According to r²SCAN+rVV10, AgIn3P2Te2 (space group No. 115) has a unit cell volume of 233.6 Å³, a number of formula units Z of 1 and a volume per atom of 29.20 Å³.

According to r²SCAN+rVV10, K3Sc2HfTe6 (space group No. 12) has a unit cell volume (Z = 2) of 754.1 Å³.

At the PBEsol level, Ba4Si2Se3S5 (space group No. 1) shows a cell volume of 378.9 Å³ and a number of formula units Z of 1.

At the PET-OMat-S (machine-learned potential) level, Sc2MnCuC (space group No. 123) (remark: not the ground state) shows a unit cell volume of 75.54 Å³ and a number of formula units Z of 1.

According to r2SCAN, KPt4Si4 (space group I422) has a unit cell volume of 330.5 Å³ and a number of atoms in the cell of 18.

At the PBEsol level, Mg2Zr2NiPdIn2 (space group No. 115) shows a cell volume V of 147.1 Å³ and a number of atoms in the cell of 8.

According to r2SCAN, TlFeO2 (space group No. 186) has a unit-cell volume (Z = 6) of 450.0 Å³.

According to PBEsol, Ti5Pd6Al (space group No. 71) has a volume of the conventional unit cell of 355.6 Å³, a number of atoms in the cell of 24 and a volume per atom of 14.81 Å³.

According to LDA, MoZn2Al (space group No. 123) has a unit cell volume (Z = 1) of 54.86 Å³ and a volume per atom of 13.72 Å³.

At the PET-OMAD-S (machine-learned potential) level, TiNbSiGe (space group No. 25) shows a unit-cell volume (Z = 2) of 124.8 Å³ and a volume per atom of 15.60 Å³.

At the PBEsol+U level, MnTe (space group No. 166) shows a conventional cell volume (hexagonal axes) of 150.7 Å³ and a number of formula units Z of 3.

According to r2SCAN, Mg2Y2AgAu3 (space group No. 107) has a unit cell volume of 328.6 Å³ and a number of formula units Z of 2.